{"compound": "Li2PtI6O18", "space_group": "P3", "system": "Pt-on-Li antisite, Wyckoff position 1b (1/3, 2/3, 0.45), in equilibrium with the host's decomposition products", "method": "r2SCAN with HSE06 band edges", "remark": "further charges may be stable", "defect formation energy at the valence band maximum (q = +3) [eV]": -2.25, "defect formation energy at the valence band maximum (q = +2) [eV]": -0.81, "defect formation energy at the valence band maximum (q = +1) [eV]": 0.75}
{"compound": "Al3AgAs2Te2", "space_group": "P-4m2", "system": "Ag vacancy, in the growth limit that most favours this defect", "method": "r2SCAN+rVV10 with HSE06 band edges", "defect formation energy at the valence band maximum (q = 0) [eV]": 0.18, "defect formation energy at the valence band maximum (q = -1) [eV]": 0.28}
{"compound": "Mg2BaP2", "space_group": "P-3m1", "system": "Ba self-interstitial, in the growth limit that most favours this defect", "method": "r2SCAN+rVV10 with HSE06 band edges", "remark": "further charges may be stable", "defect formation energy at the valence band maximum (q = +2) [eV]": 0.27, "defect formation energy at the valence band maximum (q = +1) [eV]": 1.95, "defect formation energy at the valence band maximum (q = 0) [eV]": 3.70}
{"compound": "Sr2NO6H3", "space_group": "P-62m", "system": "substitutional La on the Sr site, in equilibrium with the host's decomposition products", "method": "r2SCAN with HSE06 band edges", "remark": "further charges may be stable", "defect formation energy at the valence band maximum (q = +1) [eV]": -2.04}
{"compound": "GaBi3S6", "space_group": "Cmc2_1", "system": "substitutional Sn on the Bi site, 8b site (0.19, 0.4, 0.07), under growth conditions most favorable to the defect", "method": "r2SCAN+rVV10 with HSE06 band edges", "defect formation energy at the valence band maximum (q = +1) [eV]": -0.46, "defect formation energy at the valence band maximum (q = 0) [eV]": 0.77, "defect formation energy at the valence band maximum (q = -1) [eV]": 1.77}
{"compound": "HgAg2SiS4", "space_group": "Pmn2_1", "system": "S-on-Si antisite, in the growth limit that most favours this defect", "method": "r2SCAN with HSE06 band edges", "defect formation energy at the valence band maximum (q = +2) [eV]": 1.05, "defect formation energy at the valence band maximum (q = +1) [eV]": 1.38, "defect formation energy at the valence band maximum (q = 0) [eV]": 2.04, "defect formation energy at the valence band maximum (q = -2) [eV]": 3.67}
{"compound": "BeCu2SiTe4", "space_group": "I-42m", "system": "Cu vacancy, in the growth limit that most favours this defect", "method": "r2SCAN+rVV10 with HSE06 band edges", "defect formation energy at the valence band maximum (q = 0) [eV]": 0.34, "defect formation energy at the valence band maximum (q = -1) [eV]": 0.38}
{"compound": "HoLi3Sb2", "space_group": "P-3m1", "system": "Li vacancy, lattice site 1a (0 0 0), growth environment most favourable for its incorporation", "method": "r2SCAN with HSE06 band edges", "remark": "Its formation energy is below zero at every Fermi level, so either the crystal takes up this defect in bulk, or a competing phase that would limit it isn't listed", "defect formation energy at the valence band maximum (q = 0) [eV]": -0.20, "defect formation energy at the valence band maximum (q = -1) [eV]": -0.19}
{"compound": "LaKTe2", "space_group": "R-3m", "system": "substitutional N on the Te site, in the growth limit that most favours this defect", "method": "r2SCAN+rVV10 with HSE06 band edges", "defect formation energy at the valence band maximum (q = +2) [eV]": 1.80, "defect formation energy at the valence band maximum (q = +1) [eV]": 1.82, "defect formation energy at the valence band maximum (q = 0) [eV]": 1.89, "defect formation energy at the valence band maximum (q = -1) [eV]": 2.25}
{"compound": "ZnCu2GeSe2S2", "space_group": "Pmn2_1", "system": "substitutional Sb on the Ge site, in the growth limit that most favours this defect", "method": "r2SCAN with HSE06 band edges", "defect formation energy at the valence band maximum (q = +1) [eV]": 0.81, "defect formation energy at the valence band maximum (q = 0) [eV]": 1.42, "defect formation energy at the valence band maximum (q = -1) [eV]": 2.50}
{"compound": "In2CaP2", "space_group": "P6_3/mmc", "system": "substitutional N on the P site, in the growth limit that most favours this defect", "method": "r2SCAN with HSE06 band edges", "defect formation energy at the valence band maximum (q = 0) [eV]": 1.40, "defect formation energy at the valence band maximum (q = -1) [eV]": 2.40, "defect formation energy at the valence band maximum (q = -2) [eV]": 3.50}
{"compound": "GaAl4P5", "space_group": "Imm2", "system": "Cr on Ga's site, in the growth that favours it most", "method": "r2SCAN with HSE06 band edges", "defect formation energy at the valence band maximum (q = +1) [eV]": 0.71, "defect formation energy at the valence band maximum (q = 0) [eV]": 1.56, "defect formation energy at the valence band maximum (q = -1) [eV]": 3.14, "defect formation energy at the valence band maximum (q = -2) [eV]": 5.50}
{"compound": "ZrS3", "space_group": "P21/m", "system": "P on S's site, site 2e at 0.03 0.25 0.83, in the growth that favours it most", "method": "r2SCAN+rVV10 with HSE06 band edges", "defect formation energy at the valence band maximum (q = +3) [eV]": -0.16, "defect formation energy at the valence band maximum (q = +2) [eV]": 0.04, "defect formation energy at the valence band maximum (q = +1) [eV]": 0.52, "defect formation energy at the valence band maximum (q = 0) [eV]": 1.52, "defect formation energy at the valence band maximum (q = -1) [eV]": 2.79}
{"compound": "CaHfS3", "space_group": "Pnma", "system": "Hf vacancy, in the growth that favours it most", "method": "r2SCAN with HSE06 band edges", "remark": "further charges may be stable", "defect formation energy at the valence band maximum (q = -2) [eV]": 5.27, "defect formation energy at the valence band maximum (q = -4) [eV]": 7.01}
{"compound": "ZnCdSe2", "space_group": "I-42d", "system": "substitutional In on the Cd site, in the growth limit that most favours this defect", "method": "r2SCAN+rVV10 with HSE06 band edges", "defect formation energy at the valence band maximum (q = +1) [eV]": -1.16, "defect formation energy at the valence band maximum (q = 0) [eV]": 0.72}
{"compound": "AlInAs2", "space_group": "R3m", "system": "substitutional Si on the Al site, in the growth limit that most favours this defect", "method": "r2SCAN+rVV10 with HSE06 band edges", "defect formation energy at the valence band maximum (q = +1) [eV]": -0.13, "defect formation energy at the valence band maximum (q = 0) [eV]": 1.25, "defect formation energy at the valence band maximum (q = -1) [eV]": 2.96}
{"compound": "monoclinic BiBa2SbO6", "system": "Bi vacancy, in the growth limit that most favours this defect", "method": "r2SCAN with HSE06 band edges", "defect formation energy at the valence band maximum (q = -3) [eV]": 3.75}
{"compound": "W2LaRbO8", "space_group": "C2/m", "system": "substitutional N on the O site, 4i, frac. coords. 0.49 0 0.65, growth conditions minimizing the defect's E_form", "method": "r2SCAN with HSE06 band edges", "remark": "further charges may be stable", "defect formation energy at the valence band maximum (q = +1) [eV]": 1.11, "defect formation energy at the valence band maximum (q = 0) [eV]": 2.52, "defect formation energy at the valence band maximum (q = -1) [eV]": 4.72}
{"compound": "TiZrPb2O6", "space_group": "P4mm", "system": "Pb-on-Zr antisite, in the growth limit that most favours this defect", "method": "r2SCAN with HSE06 band edges", "defect formation energy at the valence band maximum (q = +2) [eV]": 1.88, "defect formation energy at the valence band maximum (q = -1) [eV]": 3.21, "defect formation energy at the valence band maximum (q = -2) [eV]": 4.99}
{"compound": "Ta2Cu3Tl3S8", "space_group": "C2", "system": "substitutional W on the Ta site, in the growth limit that most favours this defect", "method": "r2SCAN+rVV10 with HSE06 band edges", "defect formation energy at the valence band maximum (q = +1) [eV]": -0.75, "defect formation energy at the valence band maximum (q = 0) [eV]": 0.94, "defect formation energy at the valence band maximum (q = -1) [eV]": 3.44, "defect formation energy at the valence band maximum (q = -2) [eV]": 6.29}
{"compound": "Bi2SrO4", "space_group": "C2/m", "system": "substitutional Cl on the O site, 4i, frac. coords. 0.21 0 0.85, growth conditions minimizing the defect's E_form", "method": "r2SCAN+rVV10 with HSE06 band edges", "remark": "further charges may be stable", "defect formation energy at the valence band maximum (q = +1) [eV]": -0.57, "defect formation energy at the valence band maximum (q = 0) [eV]": 2.56, "defect formation energy at the valence band maximum (q = -1) [eV]": 5.57}
{"compound": "MoWSe2S2", "space_group": "P-6m2", "system": "Se vacancy, in the growth limit that most favours this defect", "method": "r2SCAN+rVV10 with HSE06 band edges", "defect formation energy at the valence band maximum (q = 0) [eV]": 1.69, "defect formation energy at the valence band maximum (q = -1) [eV]": 2.93, "defect formation energy at the valence band maximum (q = -2) [eV]": 4.81}
{"compound": "zinc-blende GaAs", "space_group": "F-43m", "system": "interstitial O, in the growth that favours it most", "method": "r2SCAN with HSE06 band edges", "remark": "further charges may be stable", "defect formation energy at the valence band maximum (q = 0) [eV]": 2.06, "defect formation energy at the valence band maximum (q = -2) [eV]": 4.26}
{"compound": "SnMgN2", "space_group": "I-42d", "system": "substitutional Co on the Sn site, in equilibrium with the host's decomposition products", "method": "r2SCAN with HSE06 band edges", "defect formation energy at the valence band maximum (q = +3) [eV]": 1.07, "defect formation energy at the valence band maximum (q = +2) [eV]": 0.88, "defect formation energy at the valence band maximum (q = +1) [eV]": 1.18, "defect formation energy at the valence band maximum (q = 0) [eV]": 2.37, "defect formation energy at the valence band maximum (q = -1) [eV]": 4.20, "defect formation energy at the valence band maximum (q = -2) [eV]": 7.21}